At the r²SCAN level, Rh4Mn3V (Pmmm) shows an absorption cross section per unit volume of a small sphere in water from 400 to 700 nm of 13 μm²/μm³ and an absorption cross section per unit volume of a small sphere in water from 700 to 1350 nm of 3.3 μm²/μm³.

According to r²SCAN, HfZrN2 (R-3m) has an absorption cross section per unit volume of a small sphere in water from 400 to 700 nm of 67 μm²/μm³ and an absorption cross section per unit volume of a small sphere in water from 700 to 1350 nm of 0.82 μm²/μm³.

At the r2SCAN+rVV10 level, Al2La2Se (R-3m) shows an absorption cross section per unit volume of a small sphere in water from 400 to 700 nm of 23 μm²/μm³ and an absorption cross section per unit volume of a small sphere in water from 700 to 1350 nm of 6.7 μm²/μm³.

According to r²SCAN, RhNbHf2 (P4/mmm) has an absorption cross section per unit volume of a small sphere in water from 400 to 700 nm of 17 μm²/μm³ and an absorption cross section per unit volume of a small sphere in water from 700 to 1350 nm of 3.9 μm²/μm³.